Calculated properties

| Crystal | Space group | System | Functional | Result | experiment |
|---|---|---|---|---|---|
| orthorhombic Sr4NiTaO8 | Cmmm | - | r2SCAN+U | density 6.18 g/cm³; energy above competing phases -13 meV/atom | - |
| orthorhombic KAg2VS4 | Pma2 | - | r2SCAN+rVV10 | magnetic moment 0.00 μB per atom | - |
| Li2GeO3 | Cmc21 | - | DFT-PBEsol | density 3.51 g/cm³ | density = 3.5 g/cm³ (single crystal, 293 K, ultrasonic velocity) |
| Ge3Si3C2 | P3m1 | neutral Si-on-Ge antisite (next to 1 Ge and 3 Si), 32-atom cell | DFT-PBE | density of states within about 0.4 eV of the Fermi level 0.141 states/eV per atom | - |
| cubic BiWO3 | Pm-3m | - | DFT-r2SCAN | formation energy -1.23 eV per atom | - |
| triclinic CeLuNp2O6 | P1 | - | DFT-r2SCAN | density 9.89 g/cm³; energy above competing phases 60 meV/atom; cohesive energy 6.93 eV/atom | - |
| cubic Cs2SiF6 (cesium hexafluorosilicate) | Fm-3m | - | DFT-r2SCAN | density 3.86 g/cm³; energy above competing phases -87 meV/atom; cohesive energy 4.69 eV/atom | - |
| orthorhombic Li5GeN3 | Imm2 | - | DFT-HSE06 | calculated least direct gap 3.06 eV | - |